Simulation summary

crystal	symmetry	theory	result
CuTa$_2$S$_6$	C2/m	r2SCAN+rVV10	unit cell volume 349.2 Å³; number of formula units Z 2
Fe$_2$Co$_3$Pt$_3$	P$\bar{4}$m2	EAM (force field)	unit cell volume 98.91 Å³; number of formula units Z 1
IrPt$_6$Ag$_3$	P3m1	MACE-MPA-0 (machine-learned potential)	unit-cell volume (Z = 1) 161.2 Å³
MnRuIrSn	F$\bar{4}$3m	r2SCAN meta-GGA	unit cell volume (Z = 4) 244.0 Å³
TiPtSi	F-43m	AM05	unit cell volume (12 atoms) 198.3 Å³
Rb$_4$AsH	C2/c	r2SCAN+rVV10	volume of the unit cell (24 atoms) 997.2 Å³; volume per atom 41.55 Å³
Y6MgTe8	Fm-3m	r2SCAN+rVV10	cell volume V (60 atoms) 1829 Å³
Ni$_2$CuIn	I4/mmm	SevenNet-0 (machine-learned potential)	unit cell volume 106.0 Å³; number of atoms in the cell 8; volume per atom 13.25 Å³
Ta$_4$N$_5$	I4/m	r2SCAN meta-GGA	unit-cell volume 200.9 Å³; number of atoms in the cell 18; volume per atom 11.16 Å³
Mg$_2$PtAg	Fm$\bar{3}$m	r2SCAN meta-GGA	volume of the conventional unit cell (16 atoms) 265.2 Å³
BaAl$_2$Se$_2$Te$_2$	Cccm	GGA-PBEsol	conventional cell volume (28 atoms) 877.1 Å³
V$_2$Ni	C2/m	r2SCAN meta-GGA	volume of the unit cell (6 atoms) 72.79 Å³
In$_2$Al$_6$As$_7$Sb	P3m1	PET-OMat-S (machine-learned potential)	conventional cell volume 410.2 Å³; number of formula units Z 1
MnCo$_2$Al$_3$	P4/mmm	PET-OMat-S (machine-learned potential)	conventional cell volume 72.37 Å³; number of atoms in the cell 6
Sc$_{11}$Ni$_4$Cu$_9$	Cmmm	r2SCAN meta-GGA	conventional cell volume (Z = 2) 780.0 Å³; volume per atom 16.25 Å³
RhAs4	P1	r2SCAN+rVV10	unit cell volume (80 atoms) 1607 Å³
RbLiCl$_2$	P4/nmm	HSE06 hybrid DFT	unit cell volume 212.1 Å³; number of formula units Z 2
Zn6S5O	Pm	GGA-PBEsol	volume of the conventional unit cell (Z = 1) 214.1 Å³
Ti$_4$Ni$_5$Ga	P4/mmm	MS1	unit cell volume 130.5 Å³; number of atoms in the cell 10
VTa$_3$Nb$_2$C$_6$	P3m1	GGA-PBEsol	volume of the unit cell (12 atoms) 127.4 Å³
Hf$_4$N$_4$AtBr$_3$	Fmm2	HSE06+D3(BJ)	unit-cell volume (48 atoms) 1035 Å³; volume per atom 21.56 Å³
LaYTe$_3$	Fddd	HSE06 hybrid DFT	cell volume (80 atoms) 3031 Å³
HfNbB2	Pmn21	r2SCAN meta-GGA	conventional cell volume (Z = 2) 97.12 Å³
SrHgAs$_2$O$_7$	P$\bar{1}$	r2SCAN meta-GGA	conventional cell volume 310.0 Å³; number of formula units Z 2